DFT results

With DFT-r2SCAN, we obtain for FeNi2Cu (#47) an average Bader volume of Fe of 10.5 Å³, an average Bader volume of Ni of 11.4 Å³ and an average Bader volume of Cu of 11.0 Å³.
Calculations on Pt2AuBi8 (C2/m) with r2SCAN+rVV10 yield an average Bader volume of Pt of 22.8 Å³, an average Bader volume of Au of 22.6 Å³ and an average Bader volume of Bi of 29.5 Å³.
With DFT-r2SCAN, we obtain for ZrSi2 (#62) an average Bader volume of Zr of 14.0 Å³ and an average Bader volume of Si of 18.5 Å³.
With DFT-r2SCAN, we obtain for CuPdSe3 (P21/m) an average Bader volume of Cu of 15.3 Å³, an average Bader volume of Pd of 16.5 Å³ and an average Bader volume of Se of 24.0 Å³.